Crystal, Symmetry, System, Method, Remark, Result
triclinic V3O5 (trivanadium pentoxide), P-1, -, r2SCAN+U, -, Cv(50 K) 8.8 J/(mol K); Cv(100 K) 43.2 J/(mol K); Cv(200 K) 111.2 J/(mol K); Cv(298 K) 148.0 J/(mol K); Cv(600 K) 184.0 J/(mol K); Cv(1000 K) 193.6 J/(mol K)
tetragonal PtRh2Sb, P4/mmm, -, DFT-r2SCAN, -, E above hull 14 meV/atom; cohesion energy 5.05 eV per atom; N(EF) 0.66 per eV per atom; Sommerfeld parameter γ from the bare DOS at EF 6.24 mJ/(mol K²); density ρ 13.98 g/cm^3; formation energy per atom including spin-orbit coupling -0.263 eV per atom
rhombohedral Ir3VY2, R-3m, -, DFT-r2SCAN, -, E above hull 0.0 meV/atom; cohesion energy 6.59 eV per atom; N(EF) 0.56 per eV per atom; Sommerfeld parameter γ from the bare DOS at EF 7.92 mJ/(mol K²); density ρ 12.57 g/cm^3; formation energy per atom including spin-orbit coupling -0.879 eV per atom
rhombohedral V2Mg2BaO8, R-3, -, DFT-r2SCAN, -, S_vib(50 K) 17 J/(mol K); S_vib(100 K) 61 J/(mol K); S_vib(200 K) 161 J/(mol K); S_vib(298 K) 246 J/(mol K); S_vib(600 K) 434 J/(mol K); S_vib(1000 K) 590 J/(mol K)
Hf5BN4, I4/m, -, DFT-r2SCAN, -, S_vib(50 K) 15 J/(mol K); S_vib(100 K) 62 J/(mol K); S_vib(200 K) 149 J/(mol K); S_vib(298 K) 220 J/(mol K); S_vib(600 K) 373 J/(mol K); S_vib(1000 K) 495 J/(mol K)
orthorhombic Ni2TaB4, Immm, at 1.5 GPa, PBEsol+DMFT, -, linear specific heat coefficient γ 6.811 mJ/(mol K²)
cubic Mn6W6C, Fd-3m, -, DFT-r2SCAN, -, E above hull 88 meV/atom; cohesion energy 5.69 eV per atom; N(EF) 0.63 per eV per atom; Sommerfeld parameter γ from the bare DOS at EF 19.2 mJ/(mol K²); density ρ 14.23 g/cm^3; formation energy per atom including spin-orbit coupling 0.066 eV per atom
LaNiIr, Imma, -, DFT-r2SCAN, -, E above hull 5 meV/atom; cohesion energy 5.80 eV per atom; N(EF) 0.67 per eV per atom; Sommerfeld parameter γ from the bare DOS at EF 4.74 mJ/(mol K²); density ρ 12.26 g/cm^3; formation energy per atom including spin-orbit coupling -0.562 eV per atom
In4CuO7, C2/m, -, PBEsol+DMFT, -, linear specific heat coefficient γ 4.24 mJ/(mol K²)
monoclinic Al3W2Y4C3, C2/c, -, DFT-r2SCAN, -, E above hull 74 meV/atom; cohesion energy 5.91 eV per atom; N(EF) 0.45 per eV per atom; Sommerfeld parameter γ from the bare DOS at EF 12.7 mJ/(mol K²); density ρ 6.59 g/cm^3; formation energy per atom including spin-orbit coupling -0.403 eV per atom
monoclinic Sn2InBi3Se8, C2/m, -, r2SCAN+rVV10, -, S_vib(50 K) 125 J/(mol K); S_vib(100 K) 287 J/(mol K); S_vib(200 K) 503 J/(mol K); S_vib(298 K) 637 J/(mol K); S_vib(600 K) 878 J/(mol K); S_vib(1000 K) 1056 J/(mol K)
cubic InNiPtHf, F-43m, "(110) facet, 4.5 Å film", PBEsol+DMFT, -, linear specific heat coefficient γ 8.652 mJ/(mol K²)
HoAgPb, P63mc, -, DFT-r2SCAN, 4f levels left out, E above hull 0.0 meV/atom; N(EF) 0.13 per eV per atom; Sommerfeld parameter γ from the bare DOS at EF 0.90 mJ/(mol K²); density ρ 10.89 g/cm^3; formation energy per atom including spin-orbit coupling -0.503 eV per atom
amorphous In32Sn28Zn20Zr20 oxide, -, -, r2SCAN+rVV10, a learned potential made the glass, phonon entropy Sph (T = 300 K) 2.53 k_B per atom; zero-point vibrational energy 63.9 meV/atom
trigonal InScAg2O4, P-3m1, -, DFT-r2SCAN, -, S_vib(50 K) 24.8 J/(mol K); S_vib(100 K) 66.4 J/(mol K); S_vib(200 K) 139.2 J/(mol K); S_vib(298 K) 198.4 J/(mol K); S_vib(600 K) 323.2 J/(mol K); S_vib(1000 K) 421.6 J/(mol K)
Ca6Ga2Sb, Immm, -, DFT-r2SCAN, -, E above hull 79 meV/atom; cohesion energy 2.86 eV per atom; N(EF) 0.46 per eV per atom; Sommerfeld parameter γ from the bare DOS at EF 9.81 mJ/(mol K²); density ρ 3.00 g/cm^3; formation energy per atom including spin-orbit coupling -0.553 eV per atom